Simulation summary

Compound; Symmetry; Method; Result
trigonal Mg(BF4)2 (magnesium tetrafluoroborate); #164; DFT-r2SCAN; cell volume V (11 atoms) 127.7 Å³
tetragonal TiSiO4 (titanium orthosilicate); #82; DFT-PBE; cell volume V (12 atoms) 251.3 Å³
monoclinic Al6As2PSb3; #8; DFT-PBEsol; cell volume V (24 atoms) 613.3 Å³
rhombohedral CrFeO3; #148; DFT-r2SCAN; cell volume V (hexagonal axes, 30 atoms) 295.2 Å³
L12 Ni3Fe; -; OFR2; "cell volume V 42.72 Å³; number of atoms in the cell 4"
Ni2AuCd; P4/mmm; DFT (LDA); "cell volume V (Z = 1) 54.39 Å³; volume per atom 13.60 Å³"
Pt4S3Se4Te; P3m1; PBE+D3(BJ); "cell volume V 237.2 Å³; number of formula units Z 1; volume per atom 19.77 Å³"
triclinic TiGa3ZnN5; #1; r²SCANh; "cell volume V 230.8 Å³; number of atoms in the cell 20"
rhombohedral Si2Te3 (silicon telluride); #148; rev-vdW-DF2; "cell volume V (hexagonal axes) 3929 Å³; number of formula units Z 24"
orthorhombic NiCo; #62; DFT-r2SCAN; "cell volume V 84.88 Å³; number of formula units Z 4; volume per atom 10.61 Å³"
trigonal H2As2ZrO6; #164; rVV10; cell volume V (Z = 1) 152.1 Å³
AgC2S2O6F6; P-1; rVV10; "cell volume V 234.1 Å³; number of formula units Z 1"
RbMgH3; R-3m; PET-OMAD-S+D3(BJ) (machine-learned potential); cell volume V (hexagonal axes, 45 atoms) 625.9 Å³
TiPt4Al3; I4/mmm; HSEsol; cell volume V (16 atoms) 231.4 Å³
monoclinic Sn2Sr5Ge; #14; DFT-r2SCAN; "cell volume V 2403 Å³; number of formula units Z 8"
cubic Pt7Cu; #225; MACE-MPA-0 (machine-learned potential); cell volume V (32 atoms) 486.6 Å³